Calculated properties

C15 Ir2Ca [Fd-3m, no. 227], Ir-site Pt, 1 in 16 by revTPSS -> density of states within about 0.4 eV of the Fermi level 0.804 states/eV per atom
ThCr2Si2-type Co2ScSi2 by SCAN -> density of states within about 0.4 eV of the Fermi level 0.429 states/eV per atom
IrCu [P4/mmm, no. 123] by r2SCAN -> density of states within about 0.4 eV of the Fermi level 1.312 states/eV per atom, energy of mixing from Ir and Cu in the Fm-3m structure 258.1 meV/atom
AlNbTa2CN3 [Pmm2, no. 25] by PBE -> density of states within about 0.4 eV of the Fermi level 0.297 states/eV per atom